Simulation summary

r2SCAN meta-GGA gives orthorhombic Fe<sub>7</sub>Al<sub>3</sub>H<sub>2</sub> (Cmmm) a V<sub>zz</sub>(H) of 0.11 ×10²¹ V/m², a H-site field-gradient asymmetry parameter of 0.95, a magnitude of C<sub>Q</sub>(H) of 0.0075 MHz and a position of the highest-frequency peak in the hydrogen NQR spectrum of 0.0074 MHz.
r2SCAN meta-GGA gives Zr6RhIn2 (P-62m) a V<sub>zz</sub>(Rh) of 19.6 ×10²¹ V/m², a Rh-site field-gradient asymmetry parameter of 0.00, a V<sub>zz</sub>(In) of 16.6 ×10²¹ V/m², an In-site field-gradient asymmetry parameter of 0.00, a magnitude of C<sub>Q</sub>(In) of 309 MHz and a position of the highest-frequency peak in the indium NQR spectrum of 51.5 MHz.
r2SCAN meta-GGA gives rhombohedral Zn<sub>2</sub>InCr<sub>3</sub>S<sub>8</sub> (R-3m) a V<sub>zz</sub>(Zn) of 0.086 ×10²¹ V/m², a Zn-site field-gradient asymmetry parameter of 0.00, a magnitude of C<sub>Q</sub>(Zn) of 0.253 MHz, a position of the highest-frequency peak in the zinc NQR spectrum of 0.076 MHz, a V<sub>zz</sub>(In) of -1.61 ×10²¹ V/m² and an In-site field-gradient asymmetry parameter of 0.00.
r2SCAN meta-GGA gives orthorhombic Ba<sub>2</sub>Sr<sub>3</sub>Ca<sub>3</sub> (Pmmm) a V<sub>zz</sub>(Ba) of -1.04 ×10²¹ V/m², a Ba-site field-gradient asymmetry parameter of 0.79, a magnitude of C<sub>Q</sub>(Ba) of 5.91 MHz and a position of the highest-frequency peak in the barium NQR spectrum of 3.24 MHz.
r2SCAN meta-GGA predicts that hexagonal Mg<sub>4</sub>Rh<sub>2</sub>GaSi (P-6m2) has a V<sub>zz</sub>(Ga) of 12.1 ×10²¹ V/m², a Ga-site field-gradient asymmetry parameter of 0.00, a magnitude of C<sub>Q</sub>(Ga) of 50.0 MHz, a position of the highest-frequency peak in the gallium NQR spectrum of 25.0 MHz, a V<sub>zz</sub>(Si) of 6.36 ×10²¹ V/m² and a Si-site field-gradient asymmetry parameter of 0.00.
r2SCAN+U predicts that rhombohedral LuCo(CO<sub>3</sub>)<sub>2</sub> (R-3) has a V<sub>zz</sub>(Lu) of -4.30 ×10²¹ V/m², a Lu-site field-gradient asymmetry parameter of 0.00, a magnitude of C<sub>Q</sub>(Lu) of 363 MHz, a position of the highest-frequency peak in the lutetium NQR spectrum of 77.8 MHz, a V<sub>zz</sub>(Co) of 0.015 ×10²¹ V/m² and a Co-site field-gradient asymmetry parameter of 0.66.
r2SCAN+rVV10 gives monoclinic Y(OH)<sub>2</sub>Br (P2<sub>1</sub>/m) a V<sub>zz</sub>(Y) of 7.76 ×10²¹ V/m², an Y-site field-gradient asymmetry parameter of 0.14, a V<sub>zz</sub>(Br) of -10.1 ×10²¹ V/m², a Br-site field-gradient asymmetry parameter of 0.93, a magnitude of C<sub>Q</sub>(Br) of 75.3 MHz and a position of the highest-frequency peak in the bromine NQR spectrum of 42.8 MHz.
r2SCAN meta-GGA gives monoclinic ZrSiP<sub>2</sub> (Pm) a V<sub>zz</sub>(Zr) of 4.54 ×10²¹ V/m², a Zr-site field-gradient asymmetry parameter of 0.22, a magnitude of C<sub>Q</sub>(Zr) of 19.3 MHz, a position of the highest-frequency peak in the zirconium NQR spectrum of 5.74 MHz, a V<sub>zz</sub>(Si) of -3.75 ×10²¹ V/m² and a Si-site field-gradient asymmetry parameter of 0.28.
r2SCAN meta-GGA gives hexagonal LuCd<sub>2</sub> (P6/mmm) a V<sub>zz</sub>(Lu) of -9.93 ×10²¹ V/m², a Lu-site field-gradient asymmetry parameter of 0.00, a magnitude of C<sub>Q</sub>(Lu) of 838 MHz, a position of the highest-frequency peak in the lutetium NQR spectrum of 180 MHz, a V<sub>zz</sub>(Cd) of 12.8 ×10²¹ V/m² and a Cd-site field-gradient asymmetry parameter of 0.00.
r2SCAN meta-GGA predicts that orthorhombic Ca<sub>3</sub>MgPd<sub>3</sub> (Cmcm) has a V<sub>zz</sub>(Mg) of 2.56 ×10²¹ V/m², a Mg-site field-gradient asymmetry parameter of 0.68, a magnitude of C<sub>Q</sub>(Mg) of 12.3 MHz and a position of the highest-frequency peak in the magnesium NQR spectrum of 3.43 MHz.
r2SCAN meta-GGA predicts that tetragonal Mg<sub>5</sub>AlSn<sub>4</sub> (P4/mmm) has a V<sub>zz</sub>(Al) of -0.84 ×10²¹ V/m², an Al-site field-gradient asymmetry parameter of 0.00, a magnitude of C<sub>Q</sub>(Al) of 2.97 MHz and a position of the highest-frequency peak in the aluminum NQR spectrum of 0.892 MHz.
r2SCAN meta-GGA predicts that Li2(SH)(SeH) (Pm) has a V<sub>zz</sub>(Li) of 0.026 ×10²¹ V/m², a Li-site field-gradient asymmetry parameter of 0.58, a magnitude of C<sub>Q</sub>(Li) of 0.026 MHz, a position of the highest-frequency peak in the lithium NQR spectrum of 0.013 MHz, a V<sub>zz</sub>(Se) of 40.5 ×10²¹ V/m² and a Se-site field-gradient asymmetry parameter of 0.10.
r2SCAN meta-GGA gives SnTcF6 (R-3) a V<sub>zz</sub>(Sn) of -1.92 ×10²¹ V/m², a Sn-site field-gradient asymmetry parameter of 0.00, a V<sub>zz</sub>(Tc) of -0.87 ×10²¹ V/m², a Tc-site field-gradient asymmetry parameter of 0.00, a magnitude of C<sub>Q</sub>(Tc) of 2.70 MHz and a position of the highest-frequency peak in the technetium NQR spectrum of 0.451 MHz.
r2SCAN meta-GGA gives cubic CaPd<sub>4</sub>Si<sub>12</sub> (Im-3) a V<sub>zz</sub>(Ca) of 0.00 ×10²¹ V/m², a V<sub>zz</sub>(Pd) of 1.86 ×10²¹ V/m², a Pd-site field-gradient asymmetry parameter of 0.00, a magnitude of C<sub>Q</sub>(Pd) of 29.7 MHz, a position of the highest-frequency peak in the palladium NQR spectrum of 8.90 MHz and a V<sub>zz</sub>(Si) of -1.85 ×10²¹ V/m².
r2SCAN meta-GGA predicts that hexagonal Mg<sub>3</sub>Ag<sub>3</sub>Sn (P6<sub>3</sub>/m) has a V<sub>zz</sub>(Sn) of -6.90 ×10²¹ V/m² and a Sn-site field-gradient asymmetry parameter of 0.00.
r2SCAN meta-GGA gives Sc2CoAs (P21/m) a V<sub>zz</sub>(Co) of 7.55 ×10²¹ V/m², a Co-site field-gradient asymmetry parameter of 0.03, a magnitude of C<sub>Q</sub>(Co) of 76.7 MHz, a position of the highest-frequency peak in the cobalt NQR spectrum of 16.4 MHz, a V<sub>zz</sub>(As) of 4.23 ×10²¹ V/m² and an As-site field-gradient asymmetry parameter of 0.56.
r2SCAN meta-GGA gives orthorhombic FeNi<sub>5</sub>Pt<sub>6</sub> (Cmmm) a V<sub>zz</sub>(Fe) of -1.26 ×10²¹ V/m² and a Fe-site field-gradient asymmetry parameter of 0.55.
r2SCAN+rVV10 predicts that tetragonal Ca<sub>2</sub>La<sub>2</sub>Sb<sub>2</sub>N (I4/mmm) has a V<sub>zz</sub>(N) of 0.34 ×10²¹ V/m², a N-site field-gradient asymmetry parameter of 0.00, a magnitude of C<sub>Q</sub>(N) of 0.168 MHz and a position of the highest-frequency peak in the nitrogen NQR spectrum of 0.126 MHz.
r2SCAN meta-GGA gives trigonal ScTiBe<sub>2</sub>Si<sub>2</sub> (P-3m1) a V<sub>zz</sub>(Si) of 1.19 ×10²¹ V/m² and a Si-site field-gradient asymmetry parameter of 0.00.
r2SCAN meta-GGA predicts that trigonal K<sub>3</sub>Bi<sub>2</sub>PaO<sub>9</sub> (P-3m1) has a V<sub>zz</sub>(Bi) of 1.65 ×10²¹ V/m², a Bi-site field-gradient asymmetry parameter of 0.00, a magnitude of C<sub>Q</sub>(Bi) of 16.8 MHz and a position of the highest-frequency peak in the bismuth NQR spectrum of 2.80 MHz.
r2SCAN+rVV10 predicts that monoclinic C<sub>10</sub>H<sub>16</sub>BrCuN<sub>4</sub>Se<sub>2</sub> (C2/c) has a V<sub>zz</sub>(Cu) of 7.30 ×10²¹ V/m², a Cu-site field-gradient asymmetry parameter of 0.30, a magnitude of C<sub>Q</sub>(Cu) of 38.8 MHz, a position of the highest-frequency peak in the copper NQR spectrum of 19.7 MHz, a V<sub>zz</sub>(Se) of 55.2 ×10²¹ V/m² and a Se-site field-gradient asymmetry parameter of 0.44.
r2SCAN meta-GGA gives ThCr2Si2-type BaNi<sub>2</sub>As<sub>2</sub> a V<sub>zz</sub>(Ba) of -5.05 ×10²¹ V/m², a Ba-site field-gradient asymmetry parameter of 0.00, a magnitude of C<sub>Q</sub>(Ba) of 28.8 MHz, a position of the highest-frequency peak in the barium NQR spectrum of 14.4 MHz, a V<sub>zz</sub>(Ni) of 0.91 ×10²¹ V/m² and a Ni-site field-gradient asymmetry parameter of 0.00.
r2SCAN+rVV10 predicts that orthorhombic Ba<sub>2</sub>LaAlSe<sub>5</sub> (Cmc2<sub>1</sub>) has a V<sub>zz</sub>(La) of 2.47 ×10²¹ V/m², a La-site field-gradient asymmetry parameter of 0.10, a magnitude of C<sub>Q</sub>(La) of 12.3 MHz, a position of the highest-frequency peak in the lanthanum NQR spectrum of 2.64 MHz, a V<sub>zz</sub>(Al) of -1.83 ×10²¹ V/m² and an Al-site field-gradient asymmetry parameter of 0.29.
r2SCAN meta-GGA predicts that CsAl(SO4)2 (P-3m1) has a V<sub>zz</sub>(Cs) of 3.97 ×10²¹ V/m², a Cs-site field-gradient asymmetry parameter of 0.00, a magnitude of C<sub>Q</sub>(Cs) of 0.329 MHz, a position of the highest-frequency peak in the cesium NQR spectrum of 0.071 MHz, a V<sub>zz</sub>(Al) of 0.43 ×10²¹ V/m² and an Al-site field-gradient asymmetry parameter of 0.00.